First-principles data

We ran DD-RSH-CAM with spin-orbit coupling on 2H-WSe2 (space group P63/mmc) and found that its calculated excess of the least direct gap over the band gap by DD-RSH-CAM is 0.30 eV.

When electrons in Cu2ZnGeTe4 (space group I-4) is calculated with r2SCAN + SOC (remark: The undoped crystal's own electrons and holes change the coefficient by 10 μV/K or more up to 10¹⁹ per cm³ at 300 K, up to 10²⁰ at 600 K and up to 10²⁰ at 900 K, and the second set's often at heavier doping and lower temperature too. Those values hang on the overlap, and on giving electrons and holes the same relaxation time. r2SCAN can close a real gap. HSE06 gives these bands a gap of 0.37 eV), the highest power factor over relaxation time (300 K) is 5.0 ×10¹⁰ W/(m K² s), the highest power factor over relaxation time (600 K) is 15 ×10¹⁰ W/(m K² s) and the highest power factor over relaxation time (900 K) is 24 ×10¹⁰ W/(m K² s).